When NbC in P63/mmc (on the lattice of NbN) is calculated with SCAN (remark: doubtful), the mean Fermi velocity is 4.382 10⁵ m/s.